Ni2PtSr in R-3m by r2SCAN -> σ_abs/V for a small spherical nanoparticle in water at λ = 400–700 nm 17 μm²/μm³, σ_abs/V for a small spherical nanoparticle in water at λ = 700–1350 nm 3.9 μm²/μm³
RhSi4 in P3121 by r2SCAN -> σ_abs/V for a small spherical nanoparticle in water at λ = 400–700 nm 7.1 μm²/μm³, σ_abs/V for a small spherical nanoparticle in water at λ = 700–1350 nm 3.1 μm²/μm³
Cu2HfZr in P4/mmm by r2SCAN -> σ_abs/V for a small spherical nanoparticle in water at λ = 400–700 nm 20 μm²/μm³, σ_abs/V for a small spherical nanoparticle in water at λ = 700–1350 nm 6.0 μm²/μm³
Rh2SbSc in Fm-3m by r2SCAN -> σ_abs/V for a small spherical nanoparticle in water at λ = 400–700 nm 10 μm²/μm³, σ_abs/V for a small spherical nanoparticle in water at λ = 700–1350 nm 6.9 μm²/μm³
AmOPZn in R-3m by r2SCAN -> σ_abs/V for a small spherical nanoparticle in water at λ = 400–700 nm 4.4 μm²/μm³, σ_abs/V for a small spherical nanoparticle in water at λ = 700–1350 nm 8.5 μm²/μm³
Ga2Mg7Zn2 in C2/m by r2SCAN -> σ_abs/V for a small spherical nanoparticle in water at λ = 400–700 nm 6.5 μm²/μm³, σ_abs/V for a small spherical nanoparticle in water at λ = 700–1350 nm 1.7 μm²/μm³
Ag2OsSc8 in C2/m by r2SCAN -> σ_abs/V for a small spherical nanoparticle in water at λ = 400–700 nm 15 μm²/μm³, σ_abs/V for a small spherical nanoparticle in water at λ = 700–1350 nm 5.8 μm²/μm³
ScZn4Zr3 in P4/mmm by r2SCAN -> σ_abs/V for a small spherical nanoparticle in water at λ = 400–700 nm 13 μm²/μm³, σ_abs/V for a small spherical nanoparticle in water at λ = 700–1350 nm 4.7 μm²/μm³
Fe2GaMn in P4/mmm by r2SCAN -> σ_abs/V for a small spherical nanoparticle in water at λ = 400–700 nm 17 μm²/μm³, σ_abs/V for a small spherical nanoparticle in water at λ = 700–1350 nm 3.8 μm²/μm³
AuGeSr in Pmmm by r2SCAN -> σ_abs/V for a small spherical nanoparticle in water at λ = 400–700 nm 20 μm²/μm³, σ_abs/V for a small spherical nanoparticle in water at λ = 700–1350 nm 10 μm²/μm³
LaPd2Zn10 in Fmmm by r2SCAN -> σ_abs/V for a small spherical nanoparticle in water at λ = 400–700 nm 18 μm²/μm³, σ_abs/V for a small spherical nanoparticle in water at λ = 700–1350 nm 3.3 μm²/μm³
Ga4La3Mg4 in Immm by r2SCAN -> σ_abs/V for a small spherical nanoparticle in water at λ = 400–700 nm 14 μm²/μm³, σ_abs/V for a small spherical nanoparticle in water at λ = 700–1350 nm 3.9 μm²/μm³
AuPd5Sn3 in P63/mcm by r2SCAN -> σ_abs/V for a small spherical nanoparticle in water at λ = 400–700 nm 22 μm²/μm³, σ_abs/V for a small spherical nanoparticle in water at λ = 700–1350 nm 5.6 μm²/μm³
As2HfNbTe2 in Imm2 by r2SCAN -> σ_abs/V for a small spherical nanoparticle in water at λ = 400–700 nm 8.8 μm²/μm³, σ_abs/V for a small spherical nanoparticle in water at λ = 700–1350 nm 5.7 μm²/μm³
ScCuP2 in Fmm2 by r2SCAN -> σ_abs/V for a small spherical nanoparticle in water at λ = 400–700 nm 11 μm²/μm³, σ_abs/V for a small spherical nanoparticle in water at λ = 700–1350 nm 4.2 μm²/μm³
Au3La2Si3 in Pmmn by r2SCAN -> σ_abs/V for a small spherical nanoparticle in water at λ = 400–700 nm 15 μm²/μm³, σ_abs/V for a small spherical nanoparticle in water at λ = 700–1350 nm 6.4 μm²/μm³